First-principles data

I-42d AgInS2(110) on Fd-3m Ge(110)
functional: r²SCAN+rVV10
interface separation work (W_sep): 1.60 J m-2
shortest interatomic distance across the interface: 2.31 Å
interface dipole potential step: 0.26 eV

Pnma PtSi(101) on Pnma PtGe(101), fit 3
functional: r²SCAN+rVV10
interface separation energy: 3.28 J m-2
shortest interatomic distance across the interface: 2.37 Å
contact potential difference Φ(film) − Φ(substrate): 0.106 eV

rhombohedral ZrCl2(0001)/hexagonal SrP(10-10) stack
functional: r²SCAN+rVV10
interface separation energy: 0.40 J m-2
shortest interatomic distance across the interface: 3.04 Å
interface dipole barrier: 0.98 eV

rhombohedral NdAlO3(0001)/TiO2(101) (P4_2/mnm) stack
functional: r²SCAN+rVV10
interface separation energy: 2.12 J m-2
shortest interatomic distance across the interface: 1.86 Å
interface dipole barrier: -0.607 eV

cubic SrO(100)/cubic AlP(100) stack
functional: r²SCAN+rVV10
interface separation energy: 1.38 J m-2
shortest interatomic distance across the interface: 1.78 Å
interface dipole barrier: -3.65 eV

trigonal La2O3(0001)/tetragonal SrWO4(112) stack
functional: r²SCAN+rVV10
interface separation energy: 1.19 J m-2
shortest interatomic distance across the interface: 2.15 Å
interface dipole barrier: -0.717 eV

hexagonal Zr(10-11)/hexagonal NbSe2(0001) stack
functional: r²SCAN+rVV10
interface separation energy: 3.12 J m-2
shortest interatomic distance across the interface: 2.67 Å
contact potential difference Φ(film) − Φ(substrate): -1.73 eV

trigonal Ge2As2Te5(0001)/rhombohedral MoS2(0001) stack
functional: r²SCAN+rVV10
interface separation energy: 0.288 J m-2
shortest interatomic distance across the interface: 3.58 Å
interface dipole barrier: -0.148 eV

rhombohedral ZnPtF6(01-12)/orthorhombic SrCO3(101) stack
functional: r²SCAN+rVV10
interface separation energy: 0.749 J m-2
shortest interatomic distance across the interface: 1.97 Å
interface dipole barrier: 1.51 eV

orthorhombic CaTiO3(010)/cubic perovskite SrMnO3(100) stack
functional: r²SCAN+rVV10
interface separation energy: 3.54 J m-2
shortest interatomic distance across the interface: 1.85 Å
interface dipole barrier: -3.02 eV

cubic SrMg(100)/B1 MgO(100) stack
functional: r²SCAN+rVV10
remark: this method failed a lab check: work of separation
interface separation energy: 0.781 J m-2

trigonal MgBr2(0001)/orthorhombic perovskite BaTiO3(100) stack
functional: r²SCAN+rVV10
interface separation energy: 0.27 J m-2
shortest interatomic distance across the interface: 3.07 Å
interface dipole barrier: -0.20 eV